CaNi3AlB (space group P6/mmm) was studied in r²SCAN, where its unit cell volume equals 155.3 Å³, its number of atoms in the cell equals 12 and its volume per atom equals 12.94 Å³.

Within r²SCAN, VInO2 (space group R-3m) is found to have a unit cell volume (hexagonal axes) of 155.5 Å³ and a number of formula units Z of 3.

Within HSE12s, Sr3CuAg2As3 (space group R32) is found to have a unit cell volume (hexagonal axes) of 665.7 Å³ and a number of atoms in the cell of 27.

Within PET-OMAD-S (machine-learned potential), ordered Mg0.25Zn0.75S0.75Se0.25 (space group R3m) is found to have a volume of the unit cell (hexagonal axes, 24 atoms) of 499.1 Å³.

Within r²SCAN, vacancy-ordered double perovskite Rb2SeBr6 is found to have a cell volume of 1199 Å³ and a number of atoms in the cell of 36.

Within PW91, cubic perovskite barium zirconium oxide is found to have a unit cell volume of 75.53 Å³, a number of atoms in the cell of 5 and a volume per atom of 15.11 Å³.

NaNiH3 (space group Pm-3m) was studied in r²SCAN, where its unit cell volume equals 38.85 Å³ and its number of formula units Z equals 1.

Within MACE-MPA-0+D3(BJ) (machine-learned potential), NaO (space group P-6m2) is found to have a unit cell volume of 52.93 Å³ and a number of atoms in the cell of 4.